Simulation summary

Task: estimate the r2SCAN result for the Au₃HfTe₄ (100) surface [No. 12].
Answer: E_surf 0.03 J/m2

Q: What does r2SCAN give for the AcAu₂Cd₄ (211) surface [No. 139] (remark: perhaps lowered by a distortion)?
A: The E_surf is 0.60 J/m2.